Simulation summary

| compound | symmetry | functional | remark | total spin moment per formula unit [μB] |
|---|---|---|---|---|
| In4 Ni2 Tm3 | P-6, no. 174 | DFT (r2SCAN) | 4f moments left out | 0.00 |
| Cu3 Ga2 Ni1 Sr2 | R3m, no. 160 | r2SCAN+rVV10 | - | 0.00 |
| C1 Lu2 | P42/mnm, no. 136 | r2SCAN+D4 | - | 0.00 |
| TlAg2RuF8 | P2/m | DFT (r2SCAN) | - | 0.00 |
| SrMnNiGe2 | C2 | r2SCAN+rVV10 | another spin order may be lower | 3.86 |
| Ni2 O4 Zn1 | Imma, no. 74 | DFT-PBEsol | other calculations of this phase find no net moment | 0.82 |
| VAg3 | Pm-3m | DFT (r2SCAN) | another spin order may be lower | 3.74 |
| Y4C | P-3m1 | DFT (r2SCAN) | the magnetic order is undecided | 1.6 |
| Ag1 As1 In2 Se2 | I-4m2, no. 119 | r2SCAN+rVV10 | - | 0.00 |
| C1 Ce1 Th1 | P4/nmm, no. 129 | DFT (r2SCAN) | - | 0.00 |
| Be9Te6Se2Br2 | P-4m2 | r2SCAN+rVV10 | - | 0.00 |
| B2 NiMn | Pm-3m, no. 221 | WC | - | 4.29 |
| Cu2 Ni1 O4 Pb1 | P2/m, no. 10 | PBEsol+SOC | not the ground state | 1.98 |
| NiAs-type BaO | - | HSEsol | - | 0.00 |
| Cd1 Mg1 O4 Pt1 | P4122, no. 91 | DFT (r2SCAN) | - | 0.00 |
| As5 Ru1 Si2 Sn1 | P-1, no. 2 | r2SCAN+rVV10 | - | 0.00 |
| Cr1 O6 Pt1 Sn1 | P42nm, no. 102 | DFT (r2SCAN) | - | 2.00 |
| Cs2 O3 V1 | Cmcm, no. 63 | DFT (r2SCAN) | other calculations of this phase find no net moment | 1.00 |
| Cs5Rb3Pt4 | Pm | DFT (r2SCAN) | - | 0.00 |
| Cu1 Li1 Mn3 S4 | Pban, no. 50 | DFT-PBE | - | 0.00 |
| Hf4 N4 Ta1 | I4/m, no. 87 | DFT (LDA) | - | 0.00 |
| TlPb2PuBr8 | P2/m | r2SCAN+U | - | 5.00 |
| Lu8 Na6 O18 | P21/c, no. 14 | DFT (r2SCAN) | - | 0.00 |
| Pb1 Pd1 Sr1 | Pnma, no. 62 | DFT (r2SCAN) | - | 0.00 |
| Al2 Mg1 Sb4 Si1 | I-4, no. 82 | r2SCAN+rVV10 | - | 0.00 |
| Bi3 La4 Te1 | I4/mmm, no. 139 | DFT-PBEsol | - | 0.00 |
| Al1 Cu1 O6 Sc2 Zn1 | P2/m, no. 10 | DFT (r2SCAN) | - | 0.00 |
| LiZrCoPb | P4222 | hybrid DFT (HSE06) | another spin order may be lower | 1.45 |
| Cs3 Cu3 Sb2 | R-3m, no. 166 | HSEsol | - | 0.00 |
| Cr1 Ta1 V1 | Imma, no. 74 | DFT (r2SCAN) | - | 0.00 |
| Pt1 V1 | Pm-3m, no. 221 | WC | - | 2.06 |
| As1 Mn2 Sb1 | P-6m2, no. 187 | hybrid DFT (HSE06) | - | 7.98 |